Cu5SiSb [P4/mmm] / r2SCAN / E_hull 101 meV/atom / cohesive energy 3.77 eV/atom / D(E_F) 0.23 per eV per atom / Sommerfeld constant without mass enhancement 3.71 mJ/(mol K²) / crystal density 7.88 g/cm³ / formation enthalpy with spin-orbit coupling 0.045 eV/atom
hexagonal MgRh6SiSb3 [#187] / r2SCAN / E_hull 62 meV/atom / cohesive energy 4.80 eV/atom / D(E_F) 0.37 per eV per atom / Sommerfeld constant without mass enhancement 9.6 mJ/(mol K²) / crystal density 9.35 g/cm³ / formation enthalpy with spin-orbit coupling -0.550 eV/atom
orthorhombic Ca3Bi2O7 [#36] / r2SCAN / E_hull 64 meV/atom / cohesive energy 4.72 eV/atom / D(E_F) 0.21 per eV per atom / Sommerfeld constant without mass enhancement 5.9 mJ/(mol K²) / crystal density 6.10 g/cm³ / formation enthalpy with spin-orbit coupling -2.083 eV/atom
Ti6Ni16Si7 G-phase / r2SCAN / E_hull 0.0 meV/atom / cohesive energy 5.39 eV/atom / D(E_F) 0.58 per eV per atom / Sommerfeld constant without mass enhancement 39.7 mJ/(mol K²) / crystal density 6.94 g/cm³